η-Mo<sub>6</sub>Fe<sub>6</sub>C; DFT-r2SCAN; E<sub>form</sub>: 0.04 eV per atom
Na<sub>2</sub>ZnGe [Cmcm]; DFT-r2SCAN; imaginary dielectric function ε<sub>2</sub> (interband only) at 3 eV: 14; imaginary dielectric function ε<sub>2</sub> (interband only) at 5 eV: 4.9
SrZn<sub>3</sub>Sb<sub>3</sub> [P6<sub>3</sub>/m]; r2SCAN+rVV10; density of states at the Fermi energy including spin-orbit interaction: 0.36 per eV per atom
K<sub>2</sub>ZnCl<sub>4</sub> [Pna2<sub>1</sub>]; r2SCAN+rVV10; first-neighbor distance r(Zn–Cl): 2.23 Å; first-neighbor distance r(K–Cl): 3.08 Å
monoclinic Li3Sr2USe6 [C2/m]; r2SCAN+rVV10; E<sub>form</sub>: -1.71 eV per atom
LaRu2Al2B [P4/mmm], (101) surface, ending in RuB over Al; DFT-r2SCAN; work function: 4.55 eV
Ti6Al7 [R-3m], neutral Al-on-Ti antisite (16-fold site), 52-atom cell; DFT-PBEsol; electronic DOS in a window of about ±0.4 eV centered on the Fermi energy: 0.649 states/eV per atom
beta-Li<sub>5</sub>AlO<sub>4</sub>; DFT-r2SCAN; calculated direct band gap: 5.80 eV
NdPS (001) surface [Pnma], outermost layer S, subsurface S and Nd; DFT-r2SCAN (remark: 4f levels left out); average surface stress (f<sub>xx</sub> + f<sub>yy</sub>)/2 (positive in tension): 2.6 N/m
monoclinic Er2CuB4O10 [P2_1/c]; DFT-HSE06 (remark: 4f levels left out); calculated direct band gap: 3.94 eV
Ag<sub>2</sub>CdGeTe<sub>4</sub> [P-42<sub>1</sub>m]; r2SCAN+rVV10; cell volume per atom: 31.7 Å³/atom
Mg<sub>2</sub>Te<sub>3</sub> [C2/c]; r2SCAN+rVV10; highest lattice vibrational frequency: 292 cm⁻¹; highest long-wavelength LO phonon frequency ω<sub>LO</sub>: 281 cm⁻¹; arithmetic mean of the phonon frequencies: 134 cm⁻¹; Debye temperature from the first moment of the phonon density of states: 256 K; largest phonon DOS gap: 21 cm⁻¹; zero-point vibrational energy: 24.8 meV/atom